Calculated properties

## SrPdPtBi2 (P21/m)
r2SCAN+rVV10 results
elastic tensor component C11: 105 GPa
elastic tensor component C12: 65.2 GPa
elastic tensor component C13: 72.0 GPa
elastic tensor component C22: 101 GPa
elastic tensor component C23: 67.5 GPa
elastic tensor component C33: 101 GPa

## orthorhombic ordered W₀.₅Mo₀.₅ (Cmmm)
r²SCAN results
elastic tensor component C11: 525 GPa
elastic tensor component C12: 185 GPa
elastic tensor component C13: 183 GPa
elastic tensor component C22: 484 GPa
elastic tensor component C23: 225 GPa
elastic tensor component C33: 481 GPa

## tetragonal AlMnSi (P4/nmm)
r²SCAN results
elastic tensor component C11: 216 GPa
elastic tensor component C12: 109 GPa
elastic tensor component C13: 67.0 GPa
elastic tensor component C33: 295 GPa
elastic tensor component C44: 71.1 GPa
elastic tensor component C66: 124 GPa

## triclinic VCaF₆ (P1̄)
r2SCAN+U results
elastic tensor component C45: -0.7 GPa
elastic tensor component C46: 7.0 GPa
elastic tensor component C56: -14.9 GPa

## orthorhombic YLa₂Sb₃ (Immm)
r2SCAN+rVV10 results
elastic tensor component C11: 105 GPa
elastic tensor component C12: 16.8 GPa
elastic tensor component C13: 58.1 GPa
elastic tensor component C22: 144 GPa
elastic tensor component C23: 17.0 GPa
elastic tensor component C33: 104 GPa

## monoclinic Cu₂Pd₂Ba₃ (C2/m)
r²SCAN results
elastic tensor component C44: 17.5 GPa
elastic tensor component C55: 18.8 GPa
elastic tensor component C66: 16.0 GPa
elastic tensor component C15: 1.3 GPa
elastic tensor component C25: -1.2 GPa
elastic tensor component C35: 2.0 GPa

## cubic Al₂CuPt (Fm3̄m)
r²SCAN results
elastic tensor component C11: 188 GPa
elastic tensor component C12: 166 GPa
elastic tensor component C44: 103 GPa

## orthorhombic Zn₆CuRh (Pmm2)
r²SCAN results
elastic tensor component C11: 237 GPa
elastic tensor component C12: 86.3 GPa
elastic tensor component C13: 85.9 GPa
elastic tensor component C22: 220 GPa
elastic tensor component C23: 87.2 GPa
elastic tensor component C33: 196 GPa